First-principles data

When C17H12BrF5N2 in P1 is calculated with r²SCAN + SOC, the r2SCAN+SOC band gap is 3.58 eV.
We ran r²SCAN + SOC on AlYBa₂Te₅ in Cmc2₁, no. 36 and found that its r2SCAN+SOC band gap is 1.17 eV.
We ran r²SCAN + SOC on ordered KBr₀.₂Cl₀.₈ in R-3m, no. 166 and found that its r2SCAN+SOC band gap is 5.16 eV.
We ran r²SCAN + SOC on C7H16ClNO4 in P21 and found that its r2SCAN+SOC band gap is 6.12 eV.
When HgKAsO₄ in I-4, no. 82 is calculated with r²SCAN + SOC, the r2SCAN+SOC band gap is 2.26 eV.
When paracelsian (barium aluminosilicate) is calculated with r²SCAN + SOC, the r2SCAN+SOC band gap is 5.57 eV.
When AlGaZn₃Se₆ in R3, no. 146 is calculated with r²SCAN + SOC, the r2SCAN+SOC band gap is 2.03 eV.
We ran r²SCAN + SOC on CaReO3 in Imm2 and found that its r2SCAN+SOC band gap is 1.58 eV.
When PbCuScSeS2 in Cmcm is calculated with r²SCAN + SOC, the r2SCAN+SOC band gap is 0.76 eV.
When Sr3TaP3O in Pnma is calculated with r²SCAN + SOC, the r2SCAN+SOC band gap is 1.63 eV.
When K2NaAlO3 in Cmme is calculated with r²SCAN + SOC, the r2SCAN+SOC band gap is 3.83 eV.
When GaCsHP₃O₁₀ in C2, no. 5 is calculated with r²SCAN + SOC, the r2SCAN+SOC band gap is 5.70 eV.
We ran r²SCAN + SOC on SbI₂Cl in Imm2, no. 44 and found that its r2SCAN+SOC band gap is 1.72 eV.
We ran r²SCAN + SOC on ZnSr₂Te₃ in Pnma, no. 62 and found that its r2SCAN+SOC band gap is 1.59 eV.
When GaZn₂AgTe₄ in I-42m, no. 121 is calculated with r²SCAN + SOC, the r2SCAN+SOC band gap is 1.05 eV.
We ran r²SCAN + SOC on PdCs₂Po₂ in Immm, no. 71 and found that its r2SCAN+SOC band gap is 0.15 eV.
When K2NbBrCl6 in P1 is calculated with r²SCAN + SOC, the r2SCAN+SOC band gap is 0.99 eV.
We ran r²SCAN + SOC on Rb₃B₁₂H₁₂Cl in R-3m, no. 166 and found that its r2SCAN+SOC band gap is 5.64 eV.
When Ca₃SbP in R3c, no. 161 is calculated with r²SCAN + SOC, the r2SCAN+SOC band gap is 1.76 eV.
When SnCs₄S₄ in P4₂/nmc, no. 137 is calculated with r²SCAN + SOC, the r2SCAN+SOC band gap is 2.90 eV.
When AgCdBr3 in P21/m is calculated with r²SCAN + SOC, the r2SCAN+SOC band gap is 1.93 eV.
When C₁₄H₁₂O₄ in P-1, no. 2 is calculated with r²SCAN + SOC, the r2SCAN+SOC band gap is 2.66 eV.
We ran r²SCAN + SOC on YbCs₂Br₂F₂ in I4/mmm, no. 139 and found that its r2SCAN+SOC band gap is 0.14 eV.
When Ac₂O₅C in Cmcm, no. 63 is calculated with r²SCAN + SOC, the r2SCAN+SOC band gap is 4.22 eV.